First-principles data

r2SCAN+rVV10 gives Au2BrCl (P42cm) a volume of the unit cell (8 atoms) of 206.1 Å³ and a volume per atom of 25.76 Å³. PBE predicts that Ge3SSe2 (P-3m1) has a volume of the unit cell of 130.2 Å³, a number of atoms in the cell of 6 and a volume per atom of 21.71 Å³. r2SCAN gives KScP2O7 (P21/c) a volume of the unit cell of 625.7 Å³, a number of formula units Z of 4 and a volume per atom of 14.22 Å³. SevenNet-l3i5 (machine-learned potential) predicts that HfCuCd (P4/nmm) has a volume of the unit cell (Z = 2) of 113.9 Å³.